DFT results

InPtTh (P-62m); r²SCAN; unscreened free-electron (Drude) plasma energy: 2.86 eV; lowest principal unscreened plasma frequency: 2.28 eV; position of the lowest plasmon resonance: 13.91 eV; solar absorptance αs (opaque): 45 %; visible light transmittance of a 10 nm film: 20 %; bandwidth of hyperbolic dispersion: 0.00 eV
AuGa7La2 (P4mm); r²SCAN; unscreened free-electron (Drude) plasma energy: 3.26 eV; lowest principal unscreened plasma frequency: 2.57 eV; position of the lowest plasmon resonance: 13.66 eV; −ε1/ε2 at 633 nm: 0.17; solar absorptance αs (opaque): 35 %; visible light transmittance of a 10 nm film: 17 %
Sr2Ag3Ge (Pmm2); r²SCAN; unscreened free-electron (Drude) plasma energy: 4.19 eV; lowest principal unscreened plasma frequency: 3.77 eV; position of the lowest plasmon resonance: 10.58 eV; solar absorptance αs (opaque): 42 %; visible light transmittance of a 10 nm film: 32 %; bandwidth of hyperbolic dispersion: 0.00 eV
Hf4InC2Te (P-6m2); r²SCAN; unscreened free-electron (Drude) plasma energy: 3.19 eV; lowest principal unscreened plasma frequency: 1.67 eV; position of the lowest plasmon resonance: 18.73 eV; solar absorptance αs (opaque): 47 %; visible light transmittance of a 10 nm film: 33 %; bandwidth of hyperbolic dispersion: 0.00 eV
Ir3LaSn2 (P6/mmm); r²SCAN; unscreened free-electron (Drude) plasma energy: 4.74 eV; lowest principal unscreened plasma frequency: 2.38 eV; position of the lowest plasmon resonance: 13.85 eV; −ε1/ε2 at 633 nm: 0.22; solar absorptance αs (opaque): 40 %; visible light transmittance of a 10 nm film: 33 %
Ag2CdCl9Rb3 (P-3m1); r²SCAN+rVV10; unscreened free-electron (Drude) plasma energy: 1.70 eV; lowest principal unscreened plasma frequency: 1.45 eV; position of the lowest plasmon resonance: 1.89 eV; above-plasmon transparency window width: 3.14 eV; solar absorptance αs (opaque): 67 %; visible light transmittance of a 10 nm film: 93 %
N4TaTi2Zr (P2/m); r²SCAN; unscreened free-electron (Drude) plasma energy: 7.92 eV; lowest principal unscreened plasma frequency: 7.82 eV; position of the lowest plasmon resonance: 15.62 eV; −ε1/ε2 at 633 nm: 4.4; solar absorptance αs (opaque): 16 %; visible light transmittance of a 10 nm film: 57 %
BiLa6Mg23 (Fm-3m); r²SCAN; unscreened free-electron (Drude) plasma energy: 1.93 eV; position of the lowest plasmon resonance: 10.70 eV; −ε1/ε2 at 633 nm: 0.56; solar absorptance αs (opaque): 34 %; visible light transmittance of a 10 nm film: 26 %; average imaginary part of the interband relative permittivity (800–2500 nm): 53
AuMg6Pd2 (P-3m1); r²SCAN; unscreened free-electron (Drude) plasma energy: 6.87 eV; lowest principal unscreened plasma frequency: 6.18 eV; position of the lowest plasmon resonance: 11.88 eV; −ε1/ε2 at 633 nm: 1.3; solar absorptance αs (opaque): 23 %; visible light transmittance of a 10 nm film: 31 %
AsGe3LaRh6 (P-6m2); r²SCAN; unscreened free-electron (Drude) plasma energy: 3.27 eV; lowest principal unscreened plasma frequency: 3.02 eV; position of the lowest plasmon resonance: 16.89 eV; solar absorptance αs (opaque): 47 %; visible light transmittance of a 10 nm film: 22 %; bandwidth of hyperbolic dispersion: 0.00 eV
ordered BaAg2In0.5Ga1.5 (P-4m2); r²SCAN; unscreened free-electron (Drude) plasma energy: 4.30 eV; lowest principal unscreened plasma frequency: 3.20 eV; position of the lowest plasmon resonance: 10.35 eV; −ε1/ε2 at 633 nm: 0.75; solar absorptance αs (opaque): 32 %; visible light transmittance of a 10 nm film: 32 %
Ga6Mg5Zn (Immm); r²SCAN; unscreened free-electron (Drude) plasma energy: 8.95 eV; lowest principal unscreened plasma frequency: 8.10 eV; position of the lowest plasmon resonance: 13.27 eV; −ε1/ε2 at 633 nm: 0.95; solar absorptance αs (opaque): 16 %; visible light transmittance of a 10 nm film: 14 %